trigonal Ba₃Au₄Zn₂Al₂ in P3̄m1, trigonal
functional: r2SCAN meta-GGA
unscreened Drude plasma frequency ħω_p: 3.76 eV
unscreened plasma energy (minimum over polarisation directions): 2.43 eV
energy of the lowest-lying plasmon: 7.92 eV
localized surface plasmon resonance quality factor −ε1/ε2 at 633 nm: 0.51
αs (opaque sample): 38 %
VLT (10 nm film): 35 %

cubic Mg₁₂PdCu₆ in Im3̄, cubic
functional: r2SCAN meta-GGA
unscreened Drude plasma frequency ħω_p: 4.87 eV
energy of the lowest-lying plasmon: 10.90 eV
localized surface plasmon resonance quality factor −ε1/ε2 at 633 nm: 1.7
αs (opaque sample): 18 %
VLT (10 nm film): 24 %
average interband ε₂ between 800 and 2500 nm: 72

orthorhombic Ti₅Rh₆Cu in Immm, orthorhombic
functional: r2SCAN meta-GGA
unscreened Drude plasma frequency ħω_p: 3.44 eV
unscreened plasma energy (minimum over polarisation directions): 2.22 eV
energy of the lowest-lying plasmon: 11.09 eV
αs (opaque sample): 44 %
VLT (10 nm film): 19 %
hyperbolic bandwidth: 0.00 eV

rhombohedral PtAg₆ in R3̄m, rhombohedral
functional: r2SCAN meta-GGA
unscreened Drude plasma frequency ħω_p: 6.94 eV
unscreened plasma energy (minimum over polarisation directions): 6.87 eV
localized surface plasmon resonance quality factor −ε1/ε2 at 633 nm: 1.3
αs (opaque sample): 22 %
VLT (10 nm film): 39 %
hyperbolic bandwidth: 0.00 eV

hexagonal YIr₆Si₄ in P6̄m2, hexagonal
functional: r2SCAN meta-GGA
unscreened Drude plasma frequency ħω_p: 2.76 eV
unscreened plasma energy (minimum over polarisation directions): 2.47 eV
energy of the lowest-lying plasmon: 22.15 eV
αs (opaque sample): 50 %
VLT (10 nm film): 24 %
hyperbolic bandwidth: 0.00 eV

orthorhombic BaCa₅Zn₆ in Cmmm, orthorhombic
functional: r2SCAN meta-GGA
unscreened Drude plasma frequency ħω_p: 4.19 eV
unscreened plasma energy (minimum over polarisation directions): 3.75 eV
energy of the lowest-lying plasmon: 9.30 eV
localized surface plasmon resonance quality factor −ε1/ε2 at 633 nm: 0.47
αs (opaque sample): 31 %
VLT (10 nm film): 37 %

La3Cu4Zn4 in Immm
functional: r2SCAN meta-GGA
unscreened Drude plasma frequency ħω_p: 3.50 eV
unscreened plasma energy (minimum over polarisation directions): 3.04 eV
energy of the lowest-lying plasmon: 12.29 eV
localized surface plasmon resonance quality factor −ε1/ε2 at 633 nm: 0.66
αs (opaque sample): 33 %
VLT (10 nm film): 29 %